{"formula": "Ti₃Zn₂O₈", "sg": "P6₃mc, #186", "case": "gap: HSE06, wavelength: 450, thickness: 500", "xc": "r2SCAN with independent particles and HSE06's gap, at long wavelengths", "long-wavelength refractive index (IPA)": 2.192, "IPA birefringence Δn(0) in the static limit": 0.198}